With DFT-r2SCAN, we obtain for orthorhombic KSCN an effective mass of electrons of 0.97 m₀.
Calculations on rhombohedral Bi1 Cs1 S2 (space group R-3m) with vdW-DF-C09 yield a lowest optical phonon frequency at Γ (imaginary shown as negative) of 49.98 cm⁻¹.